Formula, Space group, Method, Hydrostatic bulk modulus [GPa]
CaAl4S7, No. 31, DFT-r2SCAN, 23.5
La2NbPt3Si4, P-4m2, DFT-r2SCAN, 144
NiCo4S8, No. 216, DFT-r2SCAN, 73.2
GaSbO3, No. 9, DFT-r2SCAN, 31.9
Sc5Ni2Bi, No. 140, DFT-r2SCAN, 61.2
ScHf2Ni9, No. 123, DFT-r2SCAN, 185
Sc3PdC, No. 74, DFT-r2SCAN, 112
TiNi4Ir, No. 12, DFT-r2SCAN, 230
AlTeS3, No. 14, r2SCAN+rVV10, 21.7
Ge3As2P, C2/m, r2SCAN+rVV10, 23.2
Ca2GaRhO5, No. 36, DFT-r2SCAN, 101
La3Zn2Si2, No. 71, DFT-r2SCAN, 65.1